DFT results

crystal  space group  method  result
MnCo5Pt2  I4/mmm  optB86b-vdW  volume of the conventional unit cell 194.1 Å³; number of formula units Z 2; volume per atom 12.13 Å³
Ir2In3  P-3m1  HSE06  volume of the conventional unit cell (Z = 1) 96.66 Å³; volume per atom 19.33 Å³
In2AgZn  Fm-3m  rev-vdW-DF2  volume of the conventional unit cell (Z = 4) 348.3 Å³
SrTh5Sb3  Pm  r2SCAN+rVV10  volume of the conventional unit cell 283.9 Å³; number of formula units Z 1
Ca2Pt3Al5  Cmc21  r²SCAN  volume of the conventional unit cell 729.2 Å³; number of atoms in the cell 40
ordered In2.5Ga0.5Te4  I-4  PBEsol  volume of the conventional unit cell 888.9 Å³; number of atoms in the cell 28; volume per atom 31.75 Å³
Nb3Co  Pm-3n  MACE-MPA-0 (machine-learned potential)  volume of the conventional unit cell 129.8 Å³; number of formula units Z 2
SrGe2Se3  Immm  PET-OMAD-S (machine-learned potential)  volume of the conventional unit cell 294.6 Å³; number of atoms in the cell 12
ScNb2O6  P42/mnm  r²SCAN  volume of the conventional unit cell 214.0 Å³; number of formula units Z 2
rocksalt KBr  -  optB86b-vdW  volume of the conventional unit cell (Z = 4) 282.2 Å³
Zn2Al  C2/m  N12  volume of the conventional unit cell (Z = 4) 184.7 Å³
W2Ru5AlB2  P4/mbm  r²SCAN  volume of the conventional unit cell 246.6 Å³; number of formula units Z 2; volume per atom 12.33 Å³